Simulation summary

Crystal, Method, Remark, Result, expt.
CuGa2/β-Ga2O3(001) contact, r2SCAN with HSE06 band edges, this method failed its lab check, E_c − E_F at the interface 1.32 eV; E_F − E_v at the interface 2.87 eV, -
cubic Co2MnGe(111)/hexagonal YSF(0001) Schottky contact, r2SCAN+rVV10 with HSE06 band edges, this method failed a lab check: a barrier's change between two metals on one substrate, E_c − E_F at the interface 0.749 eV; E_F − E_v at the interface 2.78 eV, -
tetragonal NbIr(110)/cubic AlP(110) Schottky contact, r2SCAN+rVV10 with HSE06 band edges, this method failed a lab check: a barrier's change between two metals on one substrate, E_c − E_F at the interface 0.618 eV; E_F − E_v at the interface 1.65 eV, -
Pd(111) on top of SiC(110) (zinc blende type), r2SCAN+rVV10 with HSE06 band edges, -, E_c − E_F at the interface 0.87 eV, "Pd on SiC (6H): Schottky barrier for electrons 1.26 eV ((0001) face, 300 K, n-type, Si face, C-V)"